Calculated properties

Hg₂Pd₃NbSe₆ in P3̄m1 was studied in r²SCAN, where its total magnetic moment equals 0.00 μB per formula unit. U₂NiSb₄ in P4̄m2 was studied in r2SCAN+rVV10, where its total magnetic moment equals 0.00 μB per formula unit. Within r²SCAN, BaCu₂Sn₂ in I4/mmm is found to have a total magnetic moment of 0.00 μB per formula unit. Within HSE06+D3, Li₂Ba₂SiH₂ in P3̄m1 is found to have a total magnetic moment of 0.00 μB per formula unit. Sc3Co8Sn in P3m1 was studied in r²SCAN, where its total magnetic moment equals 11.24 μB per formula unit. Within r²SCAN, CoRuZnGe in F4̄3m is found to have a total magnetic moment of 0.00 μB per formula unit. Within r2SCAN+rVV10, RbZnScS₃ in Cmcm is found to have a total magnetic moment of 0.00 μB per formula unit. Within r²SCAN, La₁₁V₁₂O₃₆ in P1 is found to have a total magnetic moment of 0.00 μB per formula unit. NaNiBO3 in C2/c was studied in r2SCAN+U, where its total magnetic moment equals 0.00 μB per formula unit. Li3GaF6 in R3 was studied in r²SCAN, where its total magnetic moment equals 0.00 μB per formula unit. Within r²SCAN, Li₂SrMgP₂ in P2/m is found to have a total magnetic moment of 0.00 μB per formula unit. Within MS2, Ni2In-type MnPtGa (remark: in its own antiferromagnetic order) is found to have a total magnetic moment of 0.00 μB per formula unit. Within TASK, FeGa4Al in I4/mcm is found to have a total magnetic moment of 1.63 μB per formula unit. Fe₃Ge in Fm3̄m was studied in r²SCAN (remark: doubtful), where its total magnetic moment equals 7.19 μB per formula unit. Mn₅AlB₆ in P2₁/m was studied in r²SCAN, where its total magnetic moment equals 9.40 μB per formula unit. Ca3MnGa3Ge2 in P-62m was studied in PBEsol (remark: other calculations of this phase find no net moment), where its total magnetic moment equals 3.18 μB per formula unit.